HSE06 predicts that Al3LaSc2 in P4/mmm, tetragonal has a density of states within about 0.2 eV of the Fermi level of 0.403 states/eV per atom, a shear modulus (Hill average) of 43.93 GPa, a Young's modulus (Hill average) of 108.6 GPa, an elastic constant C11 of 89.56 GPa, an elastic constant C12 of 57.01 GPa and an elastic constant C13 of 55.87 GPa. HSE06 predicts that LaNi2 in Fd-3m (on the lattice of LaRh2) (remark: doubtful: the cells may be in different spin or electronic states, so their differences needn't come from the stated change) has a density of states within about 0.2 eV of the Fermi level of 0.599 states/eV per atom. r²SCAN+rVV10 predicts that Br6CrRu in C2/m, monoclinic has a density of states within about 0.2 eV of the Fermi level of 0.327 states/eV per atom, a spin polarisation near the Fermi level of -52.79 % and a largest spin moment on one atom of 3.348 μB. PBEsol predicts that Mo3Ta4 in I4mm, tetragonal has a density of states within about 0.2 eV of the Fermi level of 0.792 states/eV per atom and an energy relative to the C2/m structure of 38.96 meV/atom. r²SCAN+rVV10 gives CoGa2Nb in P4/mmm, tetragonal (uniaxial [100] strain of -2%) a density of states within about 0.2 eV of the Fermi level of 0.404 states/eV per atom, a mean Fermi velocity of 4.892 10⁵ m/s, a spin polarisation near the Fermi level of -0.86 % and a largest spin moment on one atom of 0.794 μB. mBEEF predicts that BaMgTl3 in I-4m2, tetragonal has a density of states within about 0.2 eV of the Fermi level of 0.363 states/eV per atom. LDA predicts that CsCl-type ruthenium monoaluminide (+1.6% (110) biaxial strain, out-of-plane dimension fixed) has a density of states within about 0.2 eV of the Fermi level of 0.788 states/eV per atom, a mean Fermi velocity of 5.605 10⁵ m/s, an energy relative to the unstrained cell of 10.81 meV/atom and a mean in-plane stress, positive in tension of 8.105 GPa. r²SCAN gives Cu5TaTi4 in P4/mmm, tetragonal a density of states within about 0.2 eV of the Fermi level of 1.105 states/eV per atom. r²SCAN+rVV10 gives ruthenium monoboride in P63/mmc, hexagonal a density of states within about 0.2 eV of the Fermi level of 0.730 states/eV per atom and a mean Fermi velocity of 4.069 10⁵ m/s. LDA predicts that a sheet of MnSeTe (two layers, parallel, Se over Se) has a density of states within about 0.2 eV of the Fermi level of 0.636 states/eV per atom, a spin polarisation near the Fermi level of -14.15 % and a largest spin moment on one atom of 2.922 μB. PBEsol gives Rh3Sn in I4/mmm, tetragonal (-3% (100) biaxial strain, out-of-plane dimension fixed) a density of states within about 0.2 eV of the Fermi level of 1.220 states/eV per atom, a mean Fermi velocity of 2.161 10⁵ m/s, an energy relative to the unstrained cell of 47.63 meV/atom and a mean in-plane stress, positive in tension of -18.63 GPa. LDA gives La2Pd2Pt(001) in Immm, orthorhombic (12.1-Å-thick slab) a density of states within about 0.2 eV of the Fermi level of 0.711 states/eV per atom. rev-vdW-DF2 gives a sheet of Ni2SnTe2 (two layers, turned 180°, Te over Ni) a density of states within about 0.2 eV of the Fermi level of 0.574 states/eV per atom. HSE06 gives InRu2Y3 in P4/mmm, tetragonal a density of states within about 0.2 eV of the Fermi level of 0.398 states/eV per atom. PBEsol gives L11 PtCu in R-3m (+4.5% biaxial strain in the (11-20) plane) a density of states within about 0.2 eV of the Fermi level of 0.460 states/eV per atom, a mean Fermi velocity of 7.227 10⁵ m/s, an energy relative to the unstrained cell of 62.07 meV/atom and a mean in-plane stress, positive in tension of 15.43 GPa. HSE06 predicts that Ba3Sr in P4/mmm, tetragonal (remark: doubtful: the average over energy may be far from the value at the Fermi level itself, and can even change the other way) has a density of states within about 0.2 eV of the Fermi level of 1.113 states/eV per atom.